{"formula": "Cs₂MoI₆ (cesium molybdenum iodide)", "sg": "Fm3̄m", "xc": "r2SCAN+U+rVV10", "energy above hull [meV/atom]": 48, "states at Fermi level [per eV per atom]": 1.16, "unenhanced Sommerfeld coefficient [mJ/(mol K²)]": 24.57, "density [g/cm³]": 4.99, "formation energy with spin-orbit coupling [eV/atom]": -1.015}